Simulation summary

Calculations on Ra2YbTaO6 (space group Fm-3m) with r²SCAN yield a net spin moment of 0.10 μ_B/atom.
Calculations on Na4MoO4Te (space group P-42m) with r²SCAN+rVV10 yield a net spin moment of 0.00 μ_B/atom.
Calculations on CeNiIn (space group P-62m) with r²SCAN yield a net spin moment of 0.00 μ_B/atom.
Calculations on SiTeSe (space group I212121) with r²SCAN+rVV10 yield a net spin moment of 0.00 μ_B/atom.
Calculations on Be2HgP2 (space group P-3m1) with r²SCAN+rVV10 yield a net spin moment of 0.00 μ_B/atom.
Calculations on Ca2MnO3 (space group Immm) (+2.4% uniaxial strain parallel to [010]) with HSE yield a net spin moment of 0.00 μ_B/atom.
With r²SCAN, we obtain for CaZn2 (space group Imma) a net spin moment of 0.00 μ_B/atom.
With r²SCAN+U, we obtain for K3Mo(PO4)2 (space group P-3m1) a net spin moment of 0.00 μ_B/atom.
With r²SCAN, we obtain for Ta2Fe5GaB2 (space group P4/mbm) a net spin moment of 0.12 μ_B/atom.
With r²SCAN+rVV10, we obtain for La3NbS5 (space group P4/mmm) a net spin moment of 0.00 μ_B/atom.
With HSE, we obtain for LaOsH6 (space group R-3m) a net spin moment of 0.12 μ_B/atom.
With r²SCAN, we obtain for Mn5AgGe4 (space group Pmm2) a net spin moment of 0.00 μ_B/atom.
With r²SCAN, we obtain for AuCrS2 (space group R3m) a net spin moment of 0.00 μ_B/atom.
With r²SCAN, we obtain for LiTi3O6 (space group C2/m) (remark: the magnetic order is undecided) a net spin moment of 0.04 μ_B/atom.
With r²SCAN, we obtain for Pd2MnIn (space group Fm-3m) (remark: the magnetic order is undecided) a net spin moment of 1.11 μ_B/atom.
Calculations on La6MgFe2 (space group Immm) with r²SCAN yield a net spin moment of 0.04 μ_B/atom.